| formula | theory | clearing potential [eV] | mean surface stress [N/m] | distance to a phase boundary [eV] | segregation energy [eV] |
|---|---|---|---|---|---|
| Sn-doped Si(001) with −2.3% applied strain in Sb ambient (Δμ_Sb = −0.02 eV) | LDA | -0.853 | -0.277 | 0.83 | -0.323 |